{"compound": "trigonal SrRu2O6", "space_group": "P-31m", "system": "O 1s", "method": "DFT-HSE06", "binding energy relative to the valence band maximum [eV]": 527.05}
{"compound": "chalcopyrite MgSiAs2", "system": "Si 2p3/2", "method": "DFT-HSE06", "binding energy relative to the valence band maximum [eV]": 99.67}
{"compound": "monoclinic HfO2", "space_group": "P2_1/c", "system": "Hf 4f, reference: hafnium, in space group 194", "method": "DFT-r2SCAN", "binding energy relative to the valence band maximum [eV]": 14.33, "XPS binding energy shift [eV]": 0.13, "initial-state term of the binding energy shift ΔEB [eV]": -1.83, "final-state contribution to the core-level shift [eV]": 1.95}
{"compound": "monoclinic ordered In0.25Al0.75N", "space_group": "Cm", "system": "Al 2p, reference: aluminium, in space group 225", "method": "DFT-r2SCAN", "binding energy relative to the valence band maximum [eV]": 71.94, "XPS binding energy shift [eV]": -0.76, "initial-state term of the binding energy shift ΔEB [eV]": -2.51, "final-state contribution to the core-level shift [eV]": 1.74}
{"compound": "B1 BaO", "system": "O 1s, reference: IrO2, in space group 136", "method": "DFT-r2SCAN", "binding energy relative to the valence band maximum [eV]": 527.19, "XPS binding energy shift [eV]": -2.81, "initial-state term of the binding energy shift ΔEB [eV]": -3.95, "final-state contribution to the core-level shift [eV]": 1.14}
{"compound": "cubic Gd2Sn2O7", "space_group": "Fd-3m", "system": "Sn 3d, reference: white tin, in space group 141", "method": "DFT-r2SCAN", "binding energy relative to the valence band maximum [eV]": 484.00, "XPS binding energy shift [eV]": -0.90, "initial-state term of the binding energy shift ΔEB [eV]": -2.65, "final-state contribution to the core-level shift [eV]": 1.75}
{"compound": "ZrCuSiAs-type LaZnAsO", "system": "O 1s, reference: IrO2, in space group 136", "method": "DFT-r2SCAN", "binding energy relative to the valence band maximum [eV]": 529.29, "XPS binding energy shift [eV]": -0.71, "initial-state term of the binding energy shift ΔEB [eV]": -1.67, "final-state contribution to the core-level shift [eV]": 0.97}
{"compound": "anatase TiO2", "space_group": "I41/amd", "system": "O 1s core level", "method": "DFT-HSE06", "binding energy relative to the valence band maximum [eV]": 526.25}
{"compound": "Rb2ZrF6", "space_group": "P-3m1", "system": "Zr 3d5/2 core level", "method": "DFT-HSE06", "binding energy relative to the valence band maximum [eV]": 177.37}
{"compound": "rhombohedral LaOF", "system": "La 3d5/2", "method": "DFT-HSE06", "binding energy relative to the valence band maximum [eV]": 827.26}
{"compound": "weberite-type La3TaO7", "system": "O 1s", "method": "DFT-HSE06", "binding energy relative to the valence band maximum [eV]": 526.25}
{"compound": "orthorhombic Al2Mo3O12", "system": "Al 2p, reference: aluminium, in space group 225", "method": "DFT-r2SCAN", "binding energy relative to the valence band maximum [eV]": 72.02, "XPS binding energy shift [eV]": -0.68, "initial-state term of the binding energy shift ΔEB [eV]": -3.02, "final-state contribution to the core-level shift [eV]": 2.33}
{"compound": "δ-Gd2Si2O7", "space_group": "Pnma", "system": "O 1s", "method": "DFT-HSE06", "binding energy relative to the valence band maximum [eV]": 527.07}
{"compound": "monoclinic Cu2GeS3", "space_group": "Cc", "system": "Cu 2p, reference: copper, in space group 225", "method": "DFT-r2SCAN", "binding energy relative to the valence band maximum [eV]": 932.49, "XPS binding energy shift [eV]": -0.21, "initial-state term of the binding energy shift ΔEB [eV]": -0.97, "final-state contribution to the core-level shift [eV]": 0.76}
{"compound": "K2BaMnV2O8", "space_group": "P-3m1", "system": "K 2p3/2 core level", "method": "DFT-HSE06", "binding energy relative to the valence band maximum [eV]": 289.94}
{"compound": "BeGeAs2", "space_group": "I-42d", "system": "Be 1s core level", "method": "DFT-HSE06", "binding energy relative to the valence band maximum [eV]": 111.49}
{"compound": "chalcopyrite CuGaSe2", "system": "Ga 2p, reference: gallium, in space group 64", "method": "DFT-r2SCAN", "binding energy relative to the valence band maximum [eV]": 1117.50, "XPS binding energy shift [eV]": 1.10, "initial-state term of the binding energy shift ΔEB [eV]": 0.39, "final-state contribution to the core-level shift [eV]": 0.70}
{"compound": "orthorhombic CaZrO3", "space_group": "Pnma", "system": "O 1s", "method": "DFT-HSE06", "binding energy relative to the valence band maximum [eV]": 525.95}
{"compound": "Y2VO5", "space_group": "C2/c", "system": "V 2p3/2 core level", "method": "r2SCAN+U", "binding energy relative to the valence band maximum [eV]": 516.17}
{"compound": "Zn2SiO4 phase III", "system": "O 1s", "method": "DFT-HSE06", "binding energy relative to the valence band maximum [eV]": 527.53}
{"compound": "trigonal BaGe4O9", "space_group": "P321", "system": "Ge 3d, reference: germanium, in space group 227", "method": "DFT-r2SCAN", "binding energy relative to the valence band maximum [eV]": 28.61, "XPS binding energy shift [eV]": -0.75, "initial-state term of the binding energy shift ΔEB [eV]": -1.97, "final-state contribution to the core-level shift [eV]": 1.22}
{"compound": "InNbO4", "space_group": "P2/c", "system": "O 1s core level, reference: IrO2, in space group 136", "method": "DFT-r2SCAN", "binding energy relative to the valence band maximum [eV]": 527.76, "XPS binding energy shift [eV]": -2.24, "initial-state term of the binding energy shift ΔEB [eV]": -3.52, "final-state contribution to the core-level shift [eV]": 1.28}
{"compound": "alpha-CaAlF5", "system": "Al 2p, reference: aluminium, in space group 225", "method": "DFT-r2SCAN", "binding energy relative to the valence band maximum [eV]": 71.92, "XPS binding energy shift [eV]": -0.78, "initial-state term of the binding energy shift ΔEB [eV]": -4.36, "final-state contribution to the core-level shift [eV]": 3.58}
{"compound": "monoclinic SrNi2S4", "space_group": "P2_1/m", "system": "Sr 3d5/2", "method": "DFT-HSE06", "binding energy relative to the valence band maximum [eV]": 131.61}
{"compound": "Gd3BiO3", "space_group": "C2/m", "system": "Bi 4f7/2 core level", "method": "DFT-HSE06", "binding energy relative to the valence band maximum [eV]": 155.29}
{"compound": "monoclinic Te2O5", "space_group": "P2_1", "system": "Te 3d5/2", "method": "DFT-HSE06", "binding energy relative to the valence band maximum [eV]": 571.18}
{"compound": "orthorhombic BaTi4O9", "space_group": "Pmmn", "system": "O 1s, reference: IrO2, in space group 136", "method": "DFT-r2SCAN", "binding energy relative to the valence band maximum [eV]": 527.61, "XPS binding energy shift [eV]": -2.39, "initial-state term of the binding energy shift ΔEB [eV]": -3.54, "final-state contribution to the core-level shift [eV]": 1.16}
{"compound": "trigonal Ag2GaAlO4", "space_group": "P-3m1", "system": "O 1s, reference: IrO2, in space group 136", "method": "DFT-r2SCAN", "binding energy relative to the valence band maximum [eV]": 529.23, "XPS binding energy shift [eV]": -0.77, "initial-state term of the binding energy shift ΔEB [eV]": -2.26, "final-state contribution to the core-level shift [eV]": 1.49}
{"compound": "corundum-type Mg4Ta2O9", "system": "Ta 4f7/2", "method": "DFT-HSE06", "binding energy relative to the valence band maximum [eV]": 22.52}
{"compound": "half-Heusler NbRuSb", "system": "Nb 3d5/2", "method": "DFT-HSE06", "binding energy relative to the valence band maximum [eV]": 202.09}
{"compound": "rhombohedral ordered GeTe0.5Se0.5", "space_group": "R-3m", "system": "Se 3d, reference: 2H-NbSe2, in space group 194", "method": "DFT-r2SCAN", "binding energy relative to the valence band maximum [eV]": 54.10, "XPS binding energy shift [eV]": 1.00, "initial-state term of the binding energy shift ΔEB [eV]": 1.09, "final-state contribution to the core-level shift [eV]": -0.08}
{"compound": "C2H3O7PU", "space_group": "P21/c", "system": "O 1s core level", "method": "DFT-HSE06", "binding energy relative to the valence band maximum [eV]": 528.01}